Simulation summary

Calculations on TaTiVHfS8 [P2/m, no. 10] with rev-vdW-DF2 yield a net magnetic moment of 0.12 μB per atom.

With r2SCAN+rVV10, we obtain for Ba2HgSe3 [Pnma, no. 62] a net magnetic moment of 0.00 μB per atom.